Simulation summary

1. ordered TaAs0.5P0.5 [Cm, #8]: PBE unit cell volume (16 atoms) 268.0 Å³